{"compound": "BaTe(100) on SrSe(100)", "method": "r2SCAN+rVV10 with HSE06 band edges", "E_v(film) - E_v(substrate) [eV]": 0.544, "E_c(film) - E_c(substrate) [eV]": -0.352}
{"compound": "I1 K1 O6 Sn1", "space_group": "P312", "method": "DFT-r2SCAN", "principal EFG component V_zz at the K site [×10²¹ V/m²]": -1.96, "η of the EFG at K": 0.00, "K quadrupolar coupling constant C_Q (absolute value) [MHz]": 2.85, "highest-frequency K NQR line [MHz]": 1.43, "principal EFG component V_zz at the Sn site [×10²¹ V/m²]": 6.98, "η of the EFG at Sn": 0.00}
{"compound": "infinite-layer LaNiO₂", "system": "ε_biax = -0.8% in the (001) plane", "method": "LDA+U", "remark": "doubtful", "volume per atom [A^3/atom]": 12.5}
{"compound": "Mg2CuAuAs2", "space_group": "Pm", "method": "DFT-r2SCAN", "unscreened plasma frequency [eV]": 0.67, "root-mean-square Fermi velocity [×10⁵ m/s]": 3.61, "electrical resistivity times electron MFP [×10⁻¹⁶ Ω m²]": 422, "plasma frequency along the direction where it is lowest [eV]": 0.58, "largest intraband plasma frequency [eV]": 0.79, "product of bulk resistivity and mean free path (ρ_0λ) along the optimal axis [×10⁻¹⁶ Ω m²]": 340}
{"compound": "Fr2NaYCl6", "space_group": "Fm-3m", "method": "r2SCAN+rVV10", "energy above the hull (EAH) [meV/atom]": 0.0, "theoretical density [g/cm3]": 4.18, "formation enthalpy with spin-orbit coupling [eV/atom]": -2.522}
{"compound": "Mg30CrVO32", "space_group": "P4/mmm", "method": "r2SCAN+U", "net spin moment [μB/atom]": 0.02}
{"compound": "Mo1 V1 W1", "space_group": "P3m1", "system": "(10-10)-oriented surface", "method": "DFT-r2SCAN", "surface energy [J m⁻²]": 3.32}
{"compound": "C1 O1 Zr4", "space_group": "Pnc2", "method": "DFT-r2SCAN", "unscreened plasma frequency [eV]": 2.20, "root-mean-square Fermi velocity [×10⁵ m/s]": 2.17, "electrical resistivity times electron MFP [×10⁻¹⁶ Ω m²]": 23.6, "plasma frequency along the direction where it is lowest [eV]": 1.88, "largest intraband plasma frequency [eV]": 2.56, "product of bulk resistivity and mean free path (ρ_0λ) along the optimal axis [×10⁻¹⁶ Ω m²]": 18.6}
{"compound": "Ca4Ce3PuN8", "space_group": "R-3m", "method": "r2SCAN shifted to the HSE06 gap", "n_⊥c (λ = 589 nm)": 3.40, "index of refraction for c-polarized light (589 nm)": 2.87}
{"compound": "Ba1 Cu2 Ge2 O7", "space_group": "Pnma", "method": "DFT-r2SCAN", "electron effective mass [m_e]": 7.80}
{"compound": "Na4RuH6", "space_group": "R-3c", "method": "r2SCAN shifted to the HSE06 gap", "absorption threshold for vertical transitions at α = 1 μm⁻¹ [eV]": 3.79, "computed blueshift of the absorption onset from the bandgap [eV]": 0.37, "absorption threshold for vertical transitions at α = 10 μm⁻¹ [eV]": 4.87, "direct contribution to the absorption coefficient at 589 nm [per μm]": 0.00, "theoretical maximum power conversion efficiency of a 0.5 μm thick solar cell from direct absorption [%]": 0.4}
{"compound": "Ca4 La2 O2 Sb3", "space_group": "I4/mmm", "method": "r2SCAN+rVV10", "density of states at the Fermi level with spin-orbit coupling [per eV per atom]": 0.27}
{"compound": "Ir2 Ni6 V1", "space_group": "C2/m", "method": "DFT-r2SCAN", "formation energy per atom [eV/atom]": -0.14}
{"compound": "Ac2 Ce1 Te6 Tl3", "space_group": "C2/m", "method": "r2SCAN+rVV10", "nearest-neighbour bond length d(Ce–Te) [Å]": 3.22, "nearest-neighbour bond length d(Ac–Te) [Å]": 3.32, "nearest-neighbour bond length d(Tl–Te) [Å]": 3.46}
{"compound": "Ag2 Al1 Sr1 Zn1", "space_group": "Imm2", "method": "DFT-r2SCAN", "optical dielectric constant (real part, 633 nm)": -16, "ε_2 at 633 nm": 16}
{"compound": "Au1 K2 S4 V1", "space_group": "Fddd", "method": "r2SCAN+rVV10", "energy above the hull (EAH) [meV/atom]": 58, "cohesive energy E_c [eV/atom]": 3.89, "theoretical density [g/cm3]": 3.72, "formation enthalpy with spin-orbit coupling [eV/atom]": -1.028}